Calculated properties

Ba5Cd2Sb5F [Cmcm, no. 63]; r²SCAN+rVV10; nearest neighbours (Ba–F): 2.66 Å; nearest neighbours (Sb–Sb): 2.82 Å; nearest neighbours (Cd–Sb): 2.92 Å; nearest neighbours (Ba–Sb): 3.46 Å
Ag3O [P21/m]; r2SCAN; nearest neighbours (Ag–O): 2.33 Å
Ba8IrZn2 [C2/m, no. 12]; r²SCAN+rVV10; nearest neighbours (Zn–Zn): 2.74 Å; nearest neighbours (Ba–Ir): 2.99 Å; nearest neighbours (Ba–Zn): 3.36 Å
Mg5Au [Cmcm]; r2SCAN; nearest neighbours (Mg–Au): 2.78 Å; nearest neighbours (Mg–Mg): 3.00 Å
Na2OsBr6 [P21/c, no. 14]; r²SCAN+rVV10; nearest neighbours (Os–Br): 2.47 Å; nearest neighbours (Na–Br): 2.93 Å
SrAgScSe3 [Pnma, no. 62]; r2SCAN; nearest neighbours (Ag–Se): 2.60 Å; nearest neighbours (Sc–Se): 2.70 Å; nearest neighbours (Sr–Se): 3.10 Å
Cs3La2DyTe6 [C2/m, no. 12]; r²SCAN+rVV10; nearest neighbours (Dy–Te): 3.11 Å; nearest neighbours (La–Te): 3.24 Å; nearest neighbours (Cs–Te): 3.77 Å
HfZrMn4 [R3m]; r2SCAN; nearest neighbours (Mn–Mn): 2.53 Å; nearest neighbours (Hf–Mn): 2.94 Å; nearest neighbours (Zr–Mn): 2.95 Å
C13H15F3N2OS [P21, no. 4]; r²SCAN+rVV10; nearest neighbours (H–N): 1.03 Å; nearest neighbours (C–H): 1.08 Å; nearest neighbours (C–N): 1.15 Å; nearest neighbours (C–F): 1.33 Å; nearest neighbours (C–C): 1.39 Å; nearest neighbours (O–S): 1.49 Å
inverse weberite MnGaF5·2H2O; r²SCAN+U; nearest neighbours (O–H): 0.97 Å; nearest neighbours (H–F): 1.80 Å; nearest neighbours (Ga–F): 1.88 Å; nearest neighbours (Mn–F): 2.14 Å
K5OBr2Cl [Immm, no. 71]; r²SCAN+rVV10; nearest neighbours (K–O): 2.49 Å; nearest neighbours (K–Br): 3.24 Å; nearest neighbours (K–Cl): 3.59 Å
La2Rh2AuSi3 [Amm2, no. 38]; r2SCAN; nearest neighbours (Rh–Si): 2.42 Å; nearest neighbours (Si–Si): 2.47 Å; nearest neighbours (Au–Si): 2.51 Å; nearest neighbours (La–Si): 3.19 Å; nearest neighbours (La–Au): 3.21 Å
Zr4C2Se [R-3m, no. 166]; r2SCAN; nearest neighbours (Zr–C): 2.30 Å; nearest neighbours (Zr–Se): 2.80 Å
RbBaUI6 [P-31c]; r²SCAN+U; nearest neighbours (U–I): 3.16 Å; nearest neighbours (Ba–I): 3.45 Å; nearest neighbours (Rb–I): 3.70 Å
Rb2GeCl2F4 [C2/m, no. 12]; r2SCAN; nearest neighbours (Ge–F): 1.80 Å; nearest neighbours (Ge–Cl): 2.32 Å; nearest neighbours (Rb–F): 2.92 Å
Rh2ZrSn [I4/mmm]; r2SCAN; nearest neighbours (Rh–Sn): 2.83 Å; nearest neighbours (Rh–Zr): 2.83 Å
Hf3ZrZnGa11 [P4mm, no. 99]; r2SCAN; nearest neighbours (Ga–Ga): 2.79 Å; nearest neighbours (Hf–Ga): 2.79 Å; nearest neighbours (Hf–Zn): 2.79 Å; nearest neighbours (Zr–Ga): 2.79 Å
CaLaCuAl7 [P4mm]; r2SCAN; nearest neighbours (Cu–Al): 2.40 Å; nearest neighbours (Al–Al): 2.55 Å; nearest neighbours (Ca–Al): 3.20 Å; nearest neighbours (La–Al): 3.25 Å
CaPb2UO6 [P21/c, no. 14]; r2SCAN; nearest neighbours (U–O): 2.01 Å; nearest neighbours (Ca–O): 2.33 Å; nearest neighbours (Pb–O): 2.38 Å
Ca6AuZn5 [Cmmm, no. 65]; r2SCAN; nearest neighbours (Ca–Zn): 3.09 Å; nearest neighbours (Ca–Au): 3.12 Å
SrCu4Si2 [Cmmm, no. 65]; r2SCAN; nearest neighbours (Cu–Si): 2.37 Å; nearest neighbours (Sr–Cu): 3.19 Å
Zr-umbite (K2ZrSi3O9·H2O); r2SCAN; nearest neighbours (H–O): 0.98 Å; nearest neighbours (Si–O): 1.60 Å; nearest neighbours (Zr–O): 2.05 Å; nearest neighbours (K–O): 2.70 Å
Rb2TiCl2F4 [C2/m, no. 12]; r2SCAN; nearest neighbours (Ti–F): 1.85 Å; nearest neighbours (Ti–Cl): 2.41 Å; nearest neighbours (Rb–F): 2.92 Å
Hf3MnIr2 [Cmmm]; r2SCAN; nearest neighbours (Hf–Mn): 2.75 Å; nearest neighbours (Hf–Ir): 2.79 Å